DFT results

Crystal; Space group; Theory; Result
Ir2GeB2; I4/mmm; OFR2; "unit cell volume 116.6 Å³; number of formula units Z 2"
CrCo2Zn; Fm-3m; PET-OMat-S (machine-learned potential); "conventional cell volume 182.7 Å³; number of formula units Z 4"
ideal beta-cristobalite GeO2; -; rigid-ion Morse (force field); "unit cell volume 499.2 Å³; number of formula units Z 8"
umangite (Cu3Se2); -; PET-MAD-S 1.6 (machine-learned potential); unit cell volume (Z = 2) 173.4 Å³